DFT results

PBEsol run on Ag₃PdAuSn [P1] (remark: doubtful) finished: alloy formation enthalpy from the C2 parent compounds Ag₄AuSn and Pd₄AuSn = -20.85 meV atom⁻¹